Crystal & Space group & Functional & Result \\
\hline
VMn2Ir & Fm-3m & r²SCAN & magnetic moment at the V site -2.24 Bohr magnetons; magnetic moment at the Mn site 3.34 Bohr magnetons; magnetic moment at the Ir site 0.30 Bohr magnetons \\
triclinic C12H6F4 & P-1 & r2SCAN+rVV10 shifted to the HSE06 gap & calculated offset of the absorption onset above the band gap 0.02 eV; lowest photon energy with direct absorption coefficient α_dir ≥ 10 μm⁻¹ 3.57 eV; α_dir(589 nm) 0.00 per μm; ideal PCE at 0.5 μm absorber thickness (direct transitions only) 1.0 % \\